First-principles data

HfW₄Se₅Te₅ (No. 156) was studied in r²SCAN+rVV10, where its cell volume V equals 359.5 Å³ and its number of formula units Z equals 1.
LaBeSi (No. 194) was studied in r2SCAN meta-GGA, where its cell volume V (Z = 2) equals 123.1 Å³ and its volume per atom equals 20.52 Å³.
Sc₂O₂Se (No. 139) was studied in DFT-LDA, where its cell volume V equals 140.4 Å³ and its number of formula units Z equals 2.
NiGa2 (Immm) was studied in r2SCAN meta-GGA, where its cell volume V equals 260.6 Å³ and its number of formula units Z equals 6.
Within MACE-MPA-0 (machine-learned potential), Ca₂BiNbO₆ (No. 123) is found to have a cell volume V of 151.7 Å³, a number of atoms in the cell of 10 and a volume per atom of 15.17 Å³.
Rh₅Pd₂Pt₅ (No. 12) was studied in r2SCAN meta-GGA, where its cell volume V (Z = 2) equals 352.1 Å³ and its volume per atom equals 14.67 Å³.
Zr₅Ru₆Sb (No. 71) was studied in r2SCAN meta-GGA, where its cell volume V (24 atoms) equals 411.1 Å³ and its volume per atom equals 17.13 Å³.
K₂Ca₂I₅Br (No. 1) was studied in DFT (PBEsol), where its cell volume V equals 421.3 Å³ and its number of formula units Z equals 1.
Within SCAN, Ca₂PdCuP₂ (No. 187) is found to have a cell volume V (Z = 1) of 114.2 Å³.
rubidium azide (RbN₃) (No. 123) was studied in r²SCAN+rVV10, where its cell volume V (Z = 1) equals 75.84 Å³ and its volume per atom equals 18.96 Å³.
Within DFT (PBEsol), ErVO4 (I41/amd) is found to have a cell volume V (24 atoms) of 307.7 Å³.
Within r2SCAN meta-GGA, BaNbNO₂ (No. 99) is found to have a cell volume V (5 atoms) of 73.15 Å³ and a volume per atom of 14.63 Å³.
BaBi₂O₆ (No. 162) was studied in HSE06 hybrid DFT, where its cell volume V equals 155.9 Å³, its number of atoms in the cell equals 9 and its volume per atom equals 17.32 Å³.
Within GFN1-xTB (tight binding), SnSi₅Ge₆ (No. 6) is found to have a cell volume V of 285.5 Å³, a number of atoms in the cell of 12 and a volume per atom of 23.79 Å³.
SrAgCuSe₂ (No. 12) was studied in r2SCAN meta-GGA, where its cell volume V equals 454.4 Å³, its number of atoms in the cell equals 20 and its volume per atom equals 22.72 Å³.
Within DFT (PBEsol), Re₆MnFe (No. 63) is found to have a cell volume V of 434.9 Å³ and a number of atoms in the cell of 32.
GeBi₂Se₄ (No. 166) was studied in r²SCAN+rVV10, where its cell volume V (hexagonal axes) equals 567.5 Å³ and its number of atoms in the cell equals 21.
Within r2SCAN meta-GGA, Cd₄SSeTe₂ (No. 111) is found to have a cell volume V (8 atoms) of 248.1 Å³.
Pd₅AuCu₄ (No. 38) was studied in SevenNet-0 (machine-learned potential), where its cell volume V (Z = 2) equals 287.0 Å³.
Within r2SCAN meta-GGA, SmPd₅Ag₄ (No. 123) is found to have a cell volume V (Z = 2) of 339.2 Å³ and a volume per atom of 16.96 Å³.
WRu₃C₄ (No. 160) was studied in optB88-vdW, where its cell volume V (hexagonal axes) equals 284.9 Å³ and its number of atoms in the cell equals 24.
Within HISS, Sn₃Te₂Se (No. 155) is found to have a cell volume V (hexagonal axes) of 544.4 Å³, a number of atoms in the cell of 18 and a volume per atom of 30.25 Å³.
Within r²SCAN+U, Ca₂MoO₄ (No. 61) is found to have a cell volume V of 369.6 Å³ and a number of formula units Z of 4.
Sn5GeC4 (Imm2) was studied in DFT-LDA, where its cell volume V equals 346.6 Å³ and its number of formula units Z equals 2.